Computed values

* a-Sn15Ge7As24Te54 (at.%): r2SCAN with HSE06's shift (remark: a learned potential made the glass) optical constant n at 1550 nm 4.765
* a-Ga25Ge28Te14Se33 (at.%): r2SCAN with HSE06's shift (remark: a learned potential made the glass) optical constant n at 1550 nm 3.648
* a-Ge22Si25Sb22Te31 (at.%): r2SCAN with HSE06's shift (remark: a learned potential made the glass) optical constant n at 1550 nm 4.544
* a-As17Te13Se58S12 (at.%): r2SCAN with HSE06's shift (remark: a learned potential made the glass) optical constant n at 1550 nm 2.937
* a-Ge21Sb17Te62 (at.%): r2SCAN with HSE06's shift (remark: a learned potential made the glass) optical constant n at 1550 nm 4.881
* amorphous Si19Te81: r2SCAN with HSE06's shift (remark: a learned potential made the glass) optical constant n at 1550 nm 3.700
* a-Si40Sb22Te38 (at.%): r2SCAN with HSE06's shift (remark: a learned potential made the glass) optical constant n at 1550 nm 3.955
* a-Si21Te79 (at.%): r2SCAN with HSE06's shift (remark: a learned potential made the glass) optical constant n at 1550 nm 3.584